Simulation summary

We ran r²SCAN on YAgSe2 (P212121) (at 300 K) and found that its cubic anharmonicity of the forces at classical thermal amplitudes as a percentage of the harmonic term is 23, its percent of heat-carrying phonon scattering due to four-phonon processes is 16 and its coherences' conductivity κC as a percentage of total lattice thermal conductivity is 32.